Simulation summary

crystal	symmetry	theory	result
Sr$_{2}$ZrTiO$_{6}$	P4mm, #99	MACE-MPA-0 (machine-learned potential)	unit cell volume 137.7 Å³; number of atoms in the cell 10; volume per atom 13.77 Å³
Sc$_{8}$P$_{2}$As$_{2}$BiSb$_{3}$	C2/m, #12	GGA-PBEsol	volume of the unit cell 699.2 Å³; number of atoms in the cell 32; volume per atom 21.85 Å³
CsNaAu2F8	Imm2	PET-MAD-S 1.6 (machine-learned potential)	cell volume (24 atoms) 405.3 Å³
ZrGeO4	I41/amd	SevenNet-l3i5+D3(BJ) (machine-learned potential)	volume of the conventional unit cell (24 atoms) 288.2 Å³
NH$_{4}$PBr$_{3}$Cl	P$\bar{1}$, #2	r2SCAN+D4	conventional cell volume (20 atoms) 408.4 Å³
CsNa$_{2}$SrPt$_{6}$B$_{2}$	P6/mmm, #191	r²SCAN	conventional cell volume 223.7 Å³; number of formula units Z 1
AgAl$_{3}$	Pmmm, #47	BEEF-vdW	volume of the unit cell (4 atoms) 67.84 Å³
KLaBiFeO$_{6}$	P2$_{1}$, #4	r2SCAN+U	volume of the unit cell 266.6 Å³; number of formula units Z 2
OH3Cl	R3m	GGA-PBE	unit cell volume (hexagonal axes, 15 atoms) 219.5 Å³; volume per atom 14.63 Å³
Ag4InSn2Sb	Pmm2	r2SCAN+rVV10	unit cell volume (8 atoms) 172.7 Å³
InAlO$_{3}$	C2/m, #12	GGA-PBEsol	conventional cell volume 236.2 Å³; number of formula units Z 4; volume per atom 11.81 Å³
In$_{4}$AlP$_{2}$Sb$_{3}$	R3m, #160	LDA	unit-cell volume (hexagonal axes) 870.1 Å³; number of formula units Z 3
Cs2KAg2Cl5	Immm	HSE	cell volume V 666.6 Å³; number of formula units Z 2; volume per atom 33.33 Å³
Hf$_{2}$TaW$_{2}$N$_{5}$	P3m1, #156	MACE-MPA-0 (machine-learned potential)	conventional cell volume 109.1 Å³; number of formula units Z 1
Ba$_{2}$YbRuO$_{6}$	Fm$\bar{3}$m, #225	r²SCAN	unit-cell volume 570.4 Å³; number of formula units Z 4; volume per atom 14.26 Å³
CdGa$_{4}$Bi$_{4}$Te	R3m, #160	GGA-PBEsol	cell volume V (hexagonal axes, Z = 3) 966.4 Å³